1. ScBN2 (P-6m2): rev-vdW-DF2 unit-cell volume 56.74 Å³, number of formula units Z 1
2. YZn4Ag (F-43m): WC cell volume V 400.1 Å³, number of atoms in the cell 24
3. TiNb3S4Se4 (P3m1): HSE06+D3(BJ) conventional cell volume 234.6 Å³, number of formula units Z 1, volume per atom 19.55 Å³
4. scandium niobate (Cmmm): MS-PBEl unit-cell volume (12 atoms) 145.7 Å³
5. wurtzite aluminum nitride (P6_3mc): PET-OMAD-S (machine-learned potential) unit cell volume (Z = 2) 41.86 Å³
6. chromium metal (Im-3m): WC unit cell volume 22.43 Å³, number of atoms in the cell 2, volume per atom 11.22 Å³
7. CdMg3STe3 (Pmm2): r²SCAN+D4 volume of the conventional unit cell 244.0 Å³, number of formula units Z 1
8. Y4SiO8 (C2/m): PBEsol unit cell volume (26 atoms) 349.9 Å³, volume per atom 13.46 Å³
9. Ca2Sc5O9 (C2/m): r2SCAN unit cell volume 377.0 Å³, number of formula units Z 2
10. YAuTe2 (Cm): r²SCAN+rVV10 volume of the unit cell (Z = 4) 477.6 Å³
11. RbFePBr (Cc): PBEsol (remark: doubtful) unit cell volume (16 atoms) 423.8 Å³, volume per atom 26.48 Å³
12. HfSb (Cmcm): rev-vdW-DF2 unit-cell volume (24 atoms) 545.8 Å³, volume per atom 22.74 Å³